{"compound": "Y-Ag-Al compound YAg2Al", "space_group": "#225", "method": "r2SCAN", "unit cell volume (Z = 4) [Å³]": 314.4}
{"compound": "W2Co5Al3", "space_group": "I4/m", "method": "r2SCAN", "unit cell volume [Å³]": 496.0, "number of atoms in the cell": 40}
{"compound": "MgPt5Pd2", "space_group": "I4/mmm", "method": "r2SCAN", "unit cell volume (Z = 2) [Å³]": 241.7}
{"compound": "In6GaAs2Sb5", "space_group": "#160", "method": "PBEsol", "unit cell volume (hexagonal axes) [Å³]": 1340, "number of atoms in the cell": 42}
{"compound": "cesium mercury sulfide Cs2Hg3S4", "space_group": "#72", "method": "SCAN", "unit cell volume [Å³]": 1076, "number of formula units Z": 4}
{"compound": "strontium yttrium oxide Sr2Y2O5", "space_group": "#55", "method": "r2SCAN", "unit cell volume (18 atoms) [Å³]": 300.4}
{"compound": "LiIrIn2", "space_group": "Fm-3m", "method": "r2SCAN", "unit cell volume (Z = 4) [Å³]": 272.4}
{"compound": "Sr-Y-Zn-Ga compound SrYZn2Ga2", "space_group": "#164", "method": "LDA", "unit cell volume [Å³]": 125.3, "number of formula units Z": 1}
{"compound": "NdIrPt2Be2", "space_group": "P6/mmm", "method": "r2SCAN+rVV10", "unit cell volume (Z = 3) [Å³]": 269.3, "volume per atom [Å³]": 14.96}
{"compound": "PbCd2SeTe2", "space_group": "#8", "method": "PET-MAD-S 1.6 (machine-learned potential)", "unit cell volume [Å³]": 805.7, "number of atoms in the cell": 24}
{"compound": "Zr-Ti-V-Ir compound ZrTiV3Ir", "space_group": "#160", "method": "HSE06", "unit cell volume (hexagonal axes, 18 atoms) [Å³]": 279.0}
{"compound": "Ta-Pd compound TaPd", "space_group": "#129", "method": "mBEEF", "unit cell volume [Å³]": 64.04, "number of formula units Z": 2}
{"compound": "Pb3SeTe2", "space_group": "#156", "method": "r2SCAN", "unit cell volume (Z = 1) [Å³]": 258.8, "volume per atom [Å³]": 43.13}
{"compound": "gold indium palladium antimonide Au2InPdSb2", "space_group": "#160", "method": "PET-OMat-S (machine-learned potential)", "unit cell volume (hexagonal axes) [Å³]": 428.3, "number of formula units Z": 3}
{"compound": "rubidium hafnium selenide Rb4HfSe4", "space_group": "#121", "method": "PBEsol", "unit cell volume (Z = 2) [Å³]": 862.1, "volume per atom [Å³]": 47.89}
{"compound": "Ba2GeO4", "space_group": "#11", "method": "LDA", "unit cell volume [Å³]": 237.0, "number of atoms in the cell": 14}
{"compound": "barium magnesium oxide BaMgO2", "space_group": "#152", "method": "HSEsol", "unit cell volume (Z = 3) [Å³]": 197.6}
{"compound": "vanadium aluminum carbide V2AlC", "space_group": "#166", "method": "PET-OMAD-S (machine-learned potential)", "unit cell volume (hexagonal axes, 12 atoms) [Å³]": 141.6}
{"compound": "nickel aluminum boride Ni2AlB2", "space_group": "#10", "method": "SOGGA", "unit cell volume (5 atoms) [Å³]": 45.16}
{"compound": "calcium carbide CaC2", "space_group": "#12", "method": "r2SCAN", "unit cell volume (24 atoms) [Å³]": 348.7}
{"compound": "stishovite (SiO2)", "space_group": "#136", "method": "BKS (force field)", "unit cell volume (Z = 2) [Å³]": 45.75}
{"compound": "mercury cadmium telluride HgCdTe2", "space_group": "#160", "method": "r2SCAN", "unit cell volume (hexagonal axes) [Å³]": 423.6, "number of formula units Z": 3, "volume per atom [Å³]": 35.30}
{"compound": "ordered PbHf0.5Ti0.5S3", "space_group": "#25", "method": "PBE", "unit cell volume [Å³]": 259.5, "number of atoms in the cell": 10}
{"compound": "samarium copper phosphide SmCuP2", "space_group": "#139", "method": "r2SCAN", "unit cell volume [Å³]": 281.6, "number of atoms in the cell": 16}
{"compound": "Rb3Cl2Br", "space_group": "#164", "method": "PET-OMAD-S+D3(BJ) (machine-learned potential)", "unit cell volume (Z = 1) [Å³]": 207.3}
{"compound": "YSiS", "space_group": "P4/nmm", "method": "r2SCAN", "unit cell volume (Z = 2) [Å³]": 121.3, "volume per atom [Å³]": 20.22}
{"compound": "Mg2In4SbAs", "space_group": "#9", "method": "WC", "unit cell volume [Å³]": 801.2, "number of formula units Z": 4, "volume per atom [Å³]": 25.04}
{"compound": "ordered Ba0.5Ca0.5Mg2As2", "space_group": "#65", "method": "PBEsol", "unit cell volume (20 atoms) [Å³]": 478.7}
{"compound": "cubic BAs", "method": "r2SCAN", "unit cell volume (Z = 4) [Å³]": 109.5}
{"compound": "In3AlO6", "space_group": "Cm", "method": "MACE-MPA-0 (machine-learned potential)", "unit cell volume [Å³]": 250.5, "number of formula units Z": 2}
{"compound": "Zr-Au compound ZrAu7", "space_group": "#225", "method": "LAK", "unit cell volume [Å³]": 628.6, "number of atoms in the cell": 32}
{"compound": "NaSH", "space_group": "Pbcm", "method": "RPBE", "unit cell volume [Å³]": 226.0, "number of atoms in the cell": 12}